Calculated properties

F7 H1 I1 Tl1 [P$\bar{1}$] by r2SCAN meta-GGA => energy above hull (E$_{hull}$) 0.0 meV atom⁻¹, cohesive energy 2.95 eV/atom, D$_{calc}$ 5.09 g/cm^3, formation energy with SOC -1.734 eV/atom
F4 Sn1 Zn1 [C2/c] by r2SCAN meta-GGA => zinc 3d occupation number per atom 10, occupied Zn 3d band centre relative to the VBM -4.52 eV, tin 5s occupation number per atom 1.9, occupied Sn 5s band centre relative to the VBM -3.38 eV, tin 5p occupation number per atom 0.7, occupied Sn 5p band centre relative to the VBM -4.57 eV
KEuPdO3 [C2/m], (100) surface, ending in O over EuO by r2SCAN meta-GGA => vertical relaxation of surface oxygen (negative towards the centre of the slab) -0.05 Å
Ce1 Mn1 Si1 [P4/nmm], neutral Mn-site vacancy, supercell of 24 atoms by HSE06 hybrid DFT => density of states N(E) averaged over approximately E$_{F}$ ± 0.4 eV 0.747 states/eV per atom